r2SCAN+rVV10 with HSE06 band edges gives Al on Zr's site in perovskite BaZrS3 (Pnma) a transition level above valence band (+3/-1) of 0.76 eV and a transition level below conduction band (+3/-1) of 1.05 eV. r2SCAN+rVV10 with HSE06 band edges predicts that the TeO₂(101) (P4₁2₁2)/HfSiO₄(110) (I4₁/amd) heterojunction has a valence offset (film less substrate) of 1.47 eV and a conduction offset (film less substrate) of -1.70 eV. DFT (r2SCAN) predicts that Mn₂ZnGa (P4/mmm, tetragonal) has an elastic constant (C11) of 160 GPa, an elastic constant (C12) of 35.3 GPa, an elastic constant (C13) of 75.5 GPa, an elastic constant (C33) of 120 GPa, an elastic constant (C44) of 84.8 GPa and an elastic constant (C66) of 66.9 GPa. r2SCAN with HSE06 band edges gives Si on the As site (Si_As) in AgMgAsO₄ (I4̄, tetragonal) (remark: further charges may be stable) a transition level above valence band (0/-1) of 2.05 eV and a transition level below conduction band (0/-1) of 1.47 eV. DFT (r2SCAN) gives Cs2KAg2F7 (I4/mmm) a nearest neighbours (Ag–F) of 2.11 Å, a nearest neighbours (K–F) of 2.97 Å and a nearest neighbours (Cs–F) of 3.00 Å. hybrid DFT (HSE06) predicts that BaAg₂SiSe₂S₂ (C2, monoclinic) has a theoretical band gap of 1.54 eV. r2SCAN+rVV10 predicts that Cs₃Pr₂ErTe₆ (C2/m, monoclinic) has a hole mass (along a) of 0.40 m_e, a hole mass (along b) of 0.40 m_e and a hole mass (normal to the ab plane) of 2.6 m_e. MACE-MPA-0 (machine-learned potential) gives YCo₂Al₂ (I4/mmm, tetragonal) a bulk modulus of 115 GPa. r2SCAN+U predicts that BaMn2Fe4O11 (Cc) has a magnetisation of 0.36 T. DFT (r2SCAN) predicts that Fe₂Ge₃ (Pcca, orthorhombic) has an elastic constant (C11) of 201 GPa, an elastic constant (C12) of 69.2 GPa, an elastic constant (C13) of 56.5 GPa, an elastic constant (C22) of 212 GPa, an elastic constant (C23) of 57.3 GPa and an elastic constant (C33) of 197 GPa. HSE06 with spin–orbit coupling predicts that electrons in BiInS (C2/m, monoclinic) has a highest power factor over relaxation time (300 K) of 3.2 ×10¹⁰ W/(m K² s), a highest power factor over relaxation time (600 K) of 9.7 ×10¹⁰ W/(m K² s) and a highest power factor over relaxation time (900 K) of 26 ×10¹⁰ W/(m K² s). hybrid DFT (HSE06) gives K₂F₁₃ (P1̄, triclinic) a theoretical band gap of 3.89 eV. hybrid DFT (HSE06) gives NaTbS2 (R-3m) an electronic permittivity of 4.68, a refractive index of 2.16, a birefringence of 0.247, a reflectance below the gap of 0.135 and an electronic polarisability of 12.0 Å³ per formula unit. HSE06 with spin–orbit coupling predicts that electrons in cubic Na₃PSe₄ (I4̄3m, cubic) has a Seebeck coefficient at 300 K (doping 1e+18 per cm³) of -406 μV/K, a Seebeck coefficient at 300 K (doping 1e+19 per cm³) of -215 μV/K and a Seebeck coefficient at 300 K (doping 1e+20 per cm³) of -69 μV/K. r2SCAN with spin–orbit coupling predicts that electrons in ScNbPt₂Sn₂ (Pmn2₁, orthorhombic) (remark: The undoped crystal's own electrons and holes change the coefficient by 10 μV/K or more up to 10¹⁸ per cm³ at 600 K and up to 10¹⁹ at 900 K, and the second set's often at heavier doping and lower temperature too. Those values hang on the gap, and on giving electrons and holes the same relaxation time. HSE06 gives these bands a gap of 0.88 eV) has a Seebeck coefficient at 900 K (doping 1e+18 per cm³) of -73 μV/K, a Seebeck coefficient at 900 K (doping 1e+19 per cm³) of -279 μV/K, a Seebeck coefficient at 900 K (doping 1e+20 per cm³) of -300 μV/K and a Seebeck coefficient at 900 K (doping 1e+21 per cm³) of -136 μV/K. RPBE predicts that Zr₂Si (I4/mcm, tetragonal) has an adsorption energy of H by RPBE of -0.938 eV.